First-principles data

At the r2SCAN + SOC level, electrons in β-TeI (space group C2/m) (remark: The undoped crystal's own electrons and holes change the coefficient by 10 μV/K or more up to 10¹⁹ per cm³ at 900 K, and the second set's often at heavier doping and lower temperature too. Those values hang on the gap, and on giving electrons and holes the same relaxation time. r2SCAN usually makes a gap too narrow) shows a Seebeck coefficient at 900 K (doping 1e+18 per cm³) of -363 μV/K, a Seebeck coefficient at 900 K (doping 1e+19 per cm³) of -402 μV/K, a Seebeck coefficient at 900 K (doping 1e+20 per cm³) of -224 μV/K and a Seebeck coefficient at 900 K (doping 1e+21 per cm³) of -67 μV/K.

According to HSE06 + SOC, hole transport in Sr2MgBi2 (space group Cmc21) has a Seebeck coefficient at 900 K (doping 1e+18 per cm³) of 19 μV/K, a Seebeck coefficient at 900 K (doping 1e+19 per cm³) of 336 μV/K, a Seebeck coefficient at 900 K (doping 1e+20 per cm³) of 183 μV/K and a Seebeck coefficient at 900 K (doping 1e+21 per cm³) of 53 μV/K.

According to hybrid DFT (HSE06), hole transport in Pr2O2Te (praseodymium oxytelluride) (space group I4/mmm) has a Seebeck coefficient at 900 K (doping 1e+18 per cm³) of 753 μV/K, a Seebeck coefficient at 900 K (doping 1e+19 per cm³) of 555 μV/K, a Seebeck coefficient at 900 K (doping 1e+20 per cm³) of 357 μV/K and a Seebeck coefficient at 900 K (doping 1e+21 per cm³) of 166 μV/K.

According to r2SCAN + SOC, holes in xenotime YPO4 (space group I41/amd) has a Seebeck coefficient at 900 K (doping 1e+18 per cm³) of 865 μV/K, a Seebeck coefficient at 900 K (doping 1e+19 per cm³) of 667 μV/K, a Seebeck coefficient at 900 K (doping 1e+20 per cm³) of 469 μV/K and a Seebeck coefficient at 900 K (doping 1e+21 per cm³) of 278 μV/K.

At the r2SCAN + SOC level, CB electrons in AlV3O9 (space group C2/c) (remark: The electrons are so heavy that they may hop rather than move in bands, which the calculation assumes) shows a Seebeck coefficient at 900 K (doping 1e+18 per cm³) of -789 μV/K, a Seebeck coefficient at 900 K (doping 1e+19 per cm³) of -590 μV/K, a Seebeck coefficient at 900 K (doping 1e+20 per cm³) of -392 μV/K and a Seebeck coefficient at 900 K (doping 1e+21 per cm³) of -194 μV/K.

At the r2SCAN + SOC level, hole transport in BaScS2F (space group P4/mmm) shows a Seebeck coefficient at 900 K (doping 1e+18 per cm³) of 640 μV/K, a Seebeck coefficient at 900 K (doping 1e+19 per cm³) of 443 μV/K, a Seebeck coefficient at 900 K (doping 1e+20 per cm³) of 257 μV/K and a Seebeck coefficient at 900 K (doping 1e+21 per cm³) of 132 μV/K.

According to r2SCAN + SOC, hole transport in Ba3Ti3O6(BO3)2 (space group P-62m) (remark: The holes are so heavy that they may hop rather than move in bands, which the calculation assumes) has a Seebeck coefficient at 900 K (doping 1e+18 per cm³) of 845 μV/K, a Seebeck coefficient at 900 K (doping 1e+19 per cm³) of 646 μV/K, a Seebeck coefficient at 900 K (doping 1e+20 per cm³) of 448 μV/K and a Seebeck coefficient at 900 K (doping 1e+21 per cm³) of 248 μV/K.

According to r2SCAN + SOC, holes in SbF5 (space group C2/c) (remark: The holes are so heavy that they may hop rather than move in bands, which the calculation assumes) has a Seebeck coefficient at 900 K (doping 1e+18 per cm³) of 878 μV/K, a Seebeck coefficient at 900 K (doping 1e+19 per cm³) of 680 μV/K, a Seebeck coefficient at 900 K (doping 1e+20 per cm³) of 481 μV/K and a Seebeck coefficient at 900 K (doping 1e+21 per cm³) of 281 μV/K.

According to r2SCAN + SOC, CB electrons in Ba3NF3 (space group P21/m) has a Seebeck coefficient at 900 K (doping 1e+18 per cm³) of -635 μV/K, a Seebeck coefficient at 900 K (doping 1e+19 per cm³) of -438 μV/K, a Seebeck coefficient at 900 K (doping 1e+20 per cm³) of -243 μV/K and a Seebeck coefficient at 900 K (doping 1e+21 per cm³) of -93 μV/K.

According to HSE06 + SOC, holes in Cu2O (space group Imma) has a Seebeck coefficient at 900 K (doping 1e+18 per cm³) of -153 μV/K, a Seebeck coefficient at 900 K (doping 1e+19 per cm³) of 566 μV/K, a Seebeck coefficient at 900 K (doping 1e+20 per cm³) of 415 μV/K and a Seebeck coefficient at 900 K (doping 1e+21 per cm³) of 230 μV/K.

According to r2SCAN + SOC, CB electrons in C6H12MgO14P2 (space group P-1) has a Seebeck coefficient at 900 K (doping 1e+18 per cm³) of -742 μV/K, a Seebeck coefficient at 900 K (doping 1e+19 per cm³) of -543 μV/K, a Seebeck coefficient at 900 K (doping 1e+20 per cm³) of -344 μV/K and a Seebeck coefficient at 900 K (doping 1e+21 per cm³) of -138 μV/K.

According to HSE06 + SOC, holes in Ba3CdTa2O9 (space group P-3m1) has a Seebeck coefficient at 900 K (doping 1e+18 per cm³) of 859 μV/K, a Seebeck coefficient at 900 K (doping 1e+19 per cm³) of 661 μV/K, a Seebeck coefficient at 900 K (doping 1e+20 per cm³) of 463 μV/K and a Seebeck coefficient at 900 K (doping 1e+21 per cm³) of 266 μV/K.

According to r2SCAN + SOC, hole transport in Mg3Hf2TiN6 (space group C2/m) (remark: The undoped crystal's own electrons and holes change the coefficient by 10 μV/K or more up to 10¹⁸ per cm³ at 900 K, and the second set's often at heavier doping and lower temperature too. Those values hang on the gap, and on giving electrons and holes the same relaxation time. r2SCAN usually makes a gap too narrow. HSE06 gives these bands a gap of 1.73 eV) has a Seebeck coefficient at 900 K (doping 1e+18 per cm³) of 635 μV/K, a Seebeck coefficient at 900 K (doping 1e+19 per cm³) of 532 μV/K, a Seebeck coefficient at 900 K (doping 1e+20 per cm³) of 339 μV/K and a Seebeck coefficient at 900 K (doping 1e+21 per cm³) of 166 μV/K.

At the r2SCAN + SOC level, CB electrons in MgCdTeSe (space group I212121) shows a Seebeck coefficient at 900 K (doping 1e+18 per cm³) of -421 μV/K, a Seebeck coefficient at 900 K (doping 1e+19 per cm³) of -231 μV/K and a Seebeck coefficient at 900 K (doping 1e+20 per cm³) of -85 μV/K.

At the HSE06 + SOC level, CB electrons in CaCdGe (space group P-62m) shows a Seebeck coefficient at 900 K (doping 1e+18 per cm³) of -72 μV/K, a Seebeck coefficient at 900 K (doping 1e+19 per cm³) of -77 μV/K, a Seebeck coefficient at 900 K (doping 1e+20 per cm³) of -114 μV/K and a Seebeck coefficient at 900 K (doping 1e+21 per cm³) of -103 μV/K.

According to r2SCAN + SOC, holes in La3CuSiSe7 (space group P63) has a Seebeck coefficient at 900 K (doping 1e+18 per cm³) of 698 μV/K, a Seebeck coefficient at 900 K (doping 1e+19 per cm³) of 500 μV/K, a Seebeck coefficient at 900 K (doping 1e+20 per cm³) of 304 μV/K and a Seebeck coefficient at 900 K (doping 1e+21 per cm³) of 118 μV/K.